DFT results

r2SCAN0 gives CeN (Fm-3m) a volume of the conventional unit cell of 140.6 Å³ and a number of atoms in the cell of 8. PBEsol predicts that Cu₂Pt₄Sc₂B (I4/mmm) has a unit cell volume (Z = 2) of 257.9 Å³. r2SCAN+D3(BJ) gives Bi₄Te₄I₃Cl (Cm) a unit cell volume of 903.0 Å³ and a number of formula units Z of 2. r2SCAN+U predicts that MnNa₂P₂O₇ (P1̄) has a unit cell volume (24 atoms) of 289.7 Å³. rMS-RPBEl predicts that Al₃PAs₂ (Imm2) has a unit cell volume (Z = 2) of 271.0 Å³. PBEsol predicts that Ca4OS3 (Pmn21) has a unit cell volume of 391.3 Å³ and a number of formula units Z of 2. MACE-MPA-0 (machine-learned potential) predicts that SnNb₇ (I4/mmm) has a conventional cell volume of 296.5 Å³, a number of atoms in the cell of 16 and a volume per atom of 18.53 Å³. r²SCAN gives Li₂Na₃Ge₂S₅ (P1̄) a volume of the unit cell of 507.6 Å³, a number of formula units Z of 2 and a volume per atom of 21.15 Å³. r2SCAN+rVV10 gives Pt₂KS₃ (R3̄m) a unit cell volume (hexagonal axes, Z = 6) of 810.7 Å³. r2SCAN+U gives MnO (I-4m2) a cell volume V of 52.80 Å³, a number of atoms in the cell of 4 and a volume per atom of 13.20 Å³. Stillinger-Weber (force field) predicts that Hg₄Se₃S (Cm) has a cell volume V of 437.5 Å³ and a number of formula units Z of 2. HISS+SOC gives GaIn₃P₄ (P3m1) a cell volume of 191.0 Å³, a number of formula units Z of 1 and a volume per atom of 23.87 Å³. r²SCAN gives NaBrCl₄ (I4/mcm) a cell volume (24 atoms) of 619.9 Å³ and a volume per atom of 25.83 Å³. PBEsol predicts that ZnAu₂Cl₄ (I4̄2m) has a conventional cell volume of 367.4 Å³ and a number of formula units Z of 2. r2SCAN+D3(BJ)-ATM gives CuRhCa₂N (P4/mmm) a unit-cell volume of 91.30 Å³, a number of atoms in the cell of 5 and a volume per atom of 18.26 Å³. TPSSh predicts that AgSr₂P (R3̄m) has a volume of the unit cell (hexagonal axes, Z = 3) of 401.9 Å³. HSE06+D3 gives CaAgSeCl (R-3m) a unit cell volume (hexagonal axes) of 593.9 Å³ and a number of formula units Z of 6. r2SCAN+rVV10 gives RuI₃Cl (Cmcm) a volume of the conventional unit cell of 624.6 Å³ and a number of atoms in the cell of 20. r²SCAN gives ZrCaAs₂ (R3̄m) a unit-cell volume (hexagonal axes, Z = 3) of 277.1 Å³ and a volume per atom of 23.09 Å³. HISS+SOC predicts that Cu₂Hf₂Si₂AsP (P4mm) has a volume of the unit cell of 122.6 Å³, a number of atoms in the cell of 8 and a volume per atom of 15.32 Å³. mBEEF gives Pb2CdS2Se (Cm) a unit-cell volume of 342.6 Å³ and a number of formula units Z of 2. r²SCAN predicts that IrAg2NiAl4 (Fmm2) has a cell volume of 454.9 Å³ and a number of atoms in the cell of 32. r²SCAN gives Zn₂NiCoZr₂Sc₂ (I4mm) a volume of the unit cell of 273.1 Å³ and a number of atoms in the cell of 16. PET-OMAD-S (machine-learned potential) predicts that Ag₂CdZr (I4̄m2) has a volume of the conventional unit cell of 147.6 Å³ and a number of atoms in the cell of 8. PBE predicts that Zn₂AuPd₄Hf (R3̄m) has a volume of the unit cell (hexagonal axes) of 386.8 Å³, a number of atoms in the cell of 24 and a volume per atom of 16.12 Å³. HSE06+D3 gives Ga₂Ag₂Te₃S (C2) a cell volume of 429.9 Å³, a number of atoms in the cell of 16 and a volume per atom of 26.87 Å³. r²SCAN gives Cd₃Sm (P6₃/mmc) a volume of the unit cell of 585.1 Å³ and a number of formula units Z of 6. PBEsol gives CdHgS2 (P3m1) a conventional cell volume of 100.5 Å³, a number of formula units Z of 1 and a volume per atom of 25.14 Å³. r2SCAN+rVV10 gives PbTe3 (P4/mmm) a unit-cell volume (Z = 1) of 132.4 Å³. PBE gives BiPbGeTaO6 (F-43m) a volume of the conventional unit cell of 624.0 Å³ and a number of atoms in the cell of 40. r²SCAN predicts that Zn₂Ni₃ (Fdd2) has a cell volume (40 atoms) of 458.8 Å³. PBE predicts that Co₂CaB₂ (Fddd) has a unit-cell volume (Z = 8) of 486.4 Å³.